Simulation summary

## Gd2ScH3S3 (P-6m2)
DFT (r2SCAN) results
cell volume V: 132.0 Å³
number of formula units Z: 1

## SrLaAg2Bi2 (P-3m1)
PET-MAD-S 1.6 (machine-learned potential) results
cell volume V (Z = 1): 176.7 Å³
volume per atom: 29.45 Å³

## Ni2InSb3 (Pm)
r2SCAN+rVV10 results
cell volume V: 1758 Å³
number of atoms in the cell: 78

## ScTiNi4Al2 (P-6m2)
hybrid DFT (HSE06) results
cell volume V: 109.7 Å³
number of atoms in the cell: 8
volume per atom: 13.71 Å³

## La7YSe12 (C2)
PET-OMAD-S (machine-learned potential) results
cell volume V (Z = 2): 1348 Å³

## Ba2IrRh3Ga10 (Cm)
hybrid DFT (HSE06) results
cell volume V: 642.6 Å³
number of formula units Z: 2
volume per atom: 20.08 Å³

## Pd6SiTe2 (P-62m)
DFT-PBE results
cell volume V: 157.9 Å³
number of atoms in the cell: 9

## Y5NiSe4 (I4/m)
DFT (r2SCAN) results
cell volume V (Z = 2): 477.1 Å³